Q: What does r²SCAN give for MnFe3 (I4/mmm)?
A: The colour CIELAB (L*) is 84, the colour CIELAB (a*) is 0.00, the colour CIELAB (b*) is 4 and the colour CIELAB (C*) is 4.

Task: estimate the r²SCAN+U result for double perovskite Sr2CoUO6.
Answer: largest atomic moment 2.61 μB, magnetisation 0.00 T and lead of parallel spins over the best other order -1 meV per magnetic atom

Q: What does r²SCAN give for cubic perovskite strontium metasilicate?
A: The density is 5.55 g/cm³, the energy above competing phases is 284 meV/atom and the cohesive energy is 5.96 eV/atom.
Measurements on SrSiO3 (monoclinic, C2/c) find a density of 3.65 g/cm³.

Task: estimate the r²SCAN+rVV10 result for cubic FeNi3(110) deposited on tetragonal ZrO2(100), fit 2 (remark: this method failed a lab check: work of separation).
Answer: work of separation 2.57 J/m²

Q: What does PBEsol give for SrAg2Zn2 (I4/mmm)?
A: The volume is 20.9 Å³ per atom.

Task: estimate the r²SCAN result for Ag2CuInSe4 (I-42m).
Answer: reflectance (450 nm) 30 %, reflectance (550 nm) 28 %, reflectance (633 nm) 26 % and reflectance (650 nm) 27 %

Q: What does r²SCAN give for the (010) surface plane of Na4AgF5 (Immm)?
A: The surface ionization energy is 4.84 eV.

Q: What does DD-RSH-CAM give for C on O's site in wurtzite ZnO (P63mc)?
A: The zero phonon line (electron capture at charge +4) is 2.23 eV and the classical barrier to nonradiative capture (electron capture at charge +4) is 0.22 eV.